Calculated properties

Al2O2Se in I4/mmm | LDA | volume of the conventional unit cell 120.2 Å³ | number of formula units Z 2 | volume per atom 12.02 Å³
K2AsS3 in C2/m | r2SCAN+rVV10 | volume of the conventional unit cell 718.1 Å³ | number of formula units Z 4 | volume per atom 29.92 Å³
CoAlB in Pnma | r2SCAN | volume of the conventional unit cell 115.3 Å³ | number of atoms in the cell 12 | volume per atom 9.610 Å³
trigonal NiCdSn<sub>2</sub> in P-3m1, #164 | PBEsol | volume of the conventional unit cell 82.63 Å³ | number of formula units Z 1
PdSe in P42/mbc | PBE | volume of the conventional unit cell 985.9 Å³ | number of atoms in the cell 48
tetragonal CaCdZn<sub>2</sub>Se<sub>4</sub> in I-42m, #121 | r2SCAN+rVV10 | volume of the conventional unit cell 426.2 Å³ | number of formula units Z 2
orthorhombic MgTa<sub>2</sub>O<sub>4</sub> in Pnnm, #58 | r2SCAN | volume of the conventional unit cell 155.3 Å³ | number of atoms in the cell 14
triclinic Na<sub>2</sub>HgBr<sub>2</sub>I<sub>2</sub> in P1, #1 | HSE06 | volume of the conventional unit cell 293.2 Å³ | number of formula units Z 1
hexagonal Ni<sub>6</sub>MoSi<sub>6</sub> in P6/mmm, #191 | PBE | volume of the conventional unit cell 154.9 Å³ | number of atoms in the cell 13
tetragonal LiGaSiTe<sub>4</sub> in I-4, #82 | r2SCAN+rVV10 | volume of the conventional unit cell (Z = 2) 421.4 Å³
SSe2Sn2Te in No. 8 | LDA | volume of the conventional unit cell 383.2 Å³ | number of formula units Z 2
trigonal PbSi<sub>6</sub>C in P3m1, #156 | HSE06 | volume of the conventional unit cell 151.3 Å³ | number of atoms in the cell 8
tetragonal AcBeGaO<sub>4</sub> in I-4, #82 | r2SCAN | volume of the conventional unit cell (Z = 2) 193.5 Å³
tetragonal NiAg in I4<sub>1</sub>/amd, #141 | PET-OMat-S (machine-learned potential) | volume of the conventional unit cell 113.1 Å³ | number of atoms in the cell 8
nevskite (BiSe) in P-3m1 | PBE+D3(BJ) | volume of the conventional unit cell 349.4 Å³ | number of formula units Z 6 | volume per atom 29.11 Å³
tetragonal WRu<sub>2</sub>Ga in P4/mmm, #123 | optB86b-vdW | volume of the conventional unit cell (4 atoms) 56.36 Å³
LaRu2Si2N in I4/mmm | r2SCAN-L | volume of the conventional unit cell (12 atoms) 193.5 Å³
rhombohedral CdZn<sub>4</sub>SeTe<sub>4</sub> in R3m, #160 | r2SCAN+D4 | volume of the conventional unit cell (hexagonal axes) 848.1 Å³ | number of formula units Z 3 | volume per atom 28.27 Å³
HgNb2O6 in Pbcn | r2SCAN+rVV10 | volume of the conventional unit cell (36 atoms) 455.0 Å³ | volume per atom 12.64 Å³
rhombohedral NaInSe<sub>2</sub> in R-3m, #166 | r2SCAN+rVV10 | volume of the conventional unit cell (hexagonal axes, Z = 3) 283.3 Å³
monoclinic SnGeBi<sub>4</sub>S<sub>8</sub> in C2/m, #12 | rVV10 | volume of the conventional unit cell 724.7 Å³ | number of formula units Z 2
SnPtS3Te in Pm | r2SCAN+rVV10 | volume of the conventional unit cell 139.8 Å³ | number of formula units Z 1 | volume per atom 23.30 Å³
hexagonal YNb<sub>4</sub>Mn<sub>2</sub>Fe<sub>6</sub> in P6/mmm, #191 | r2SCAN | volume of the conventional unit cell 194.6 Å³ | number of atoms in the cell 13
trigonal Cd<sub>2</sub>OS in P3m1, #156 | LDA | volume of the conventional unit cell (4 atoms) 79.03 Å³ | volume per atom 19.76 Å³